Computed values

r²SCAN run on tetragonal Ag2FeGeS4 (I-42m) finished: electron density of states mass = 4.4 m_e, effective density of conduction states at 300 K = 2.3e+20 per cm³, distance to the next conduction band of its spin = 0.16 eV, hole mass = 4.1 m_e, hole density of states mass = 7.2 m_e, effective density of valence states at 300 K = 4.9e+20 per cm³
HSE run on sinoite (Si2N2O), Si-site B paired with Si-site B (remark: shallow levels aren't counted) finished: lowest stable charge = -2 e
r2SCAN+rVV10 run on BiInSnCl6 (P-31c) finished: energy above hull = 111 meV/atom, cohesive energy = 2.96 eV/atom, density = 3.72 g/cm³, formation energy with spin-orbit coupling = -1.073 eV/atom
HSE06 + SOC run on orthorhombic Cu2CdSiSe2S2 (Fmm2), negative charge carriers (e⁻) finished: highest power factor over relaxation time (300 K) = 1.7 ×10¹⁰ W/(m K² s), highest power factor over relaxation time (600 K) = 5.3 ×10¹⁰ W/(m K² s), highest power factor over relaxation time (900 K) = 13 ×10¹⁰ W/(m K² s)
r2SCAN+rVV10 run on LiTl2AsI6 (R3) finished: energy above hull = 54 meV/atom, cohesive energy = 2.41 eV/atom, density = 5.72 g/cm³, formation energy with spin-orbit coupling = -0.552 eV/atom
GGA-PBEsol run on tetragonal TiMnCo2Ir2Ga2 (P-4m2) finished: resistivity at 300 K = 26 μΩ cm
r²SCAN run on hexagonal Ca2Cu3Ga6 (P-62m) finished: density = 5.75 g/cm³, energy above competing phases = 36 meV/atom, cohesive energy = 3.34 eV/atom, states at Fermi level = 0.31 per eV per atom
r2SCANh run on BaMnAs2 (I4/mmm), at 1.5 GPa finished: largest spin moment on one atom = 3.834 μB
r²SCAN run on orthorhombic RaCO3 (Pnma) finished: electron mass (along c) = 0.69 m_e, electron mass (along b) = 0.84 m_e, electron mass (along a) = 1.1 m_e
GGA-PBEsol run on (1 0 0) tetragonal ZrMn2B2 surface (I4/mmm), thickness t = 10.1 Å finished: surface energy = 3.2 J/m²
r²SCAN run on monoclinic Ca3PaN4 (P2/c) finished: states at Fermi level with spin-orbit coupling = 0.38 per eV per atom
r2SCAN+rVV10 run on triclinic C12H11Cl2HgNO3 (P-1) finished: calculated least direct gap = 2.71 eV, calculated band gap with spin-orbit coupling = 2.71 eV